{"compound": "LaPdHgGa2", "space_group": "I-4m2", "method": "BEEF-vdW", "volume of the conventional unit cell [Å³]": 219.5, "number of formula units Z": 2}